First-principles data

DFT (PBEsol) gives Zr2Te (P6_3/mmc) a cell volume (Z = 2) of 141.3 Å³.

r2SCAN meta-GGA gives LiAgS (Cmme) a cell volume (12 atoms) of 228.5 Å³ and a volume per atom of 19.04 Å³.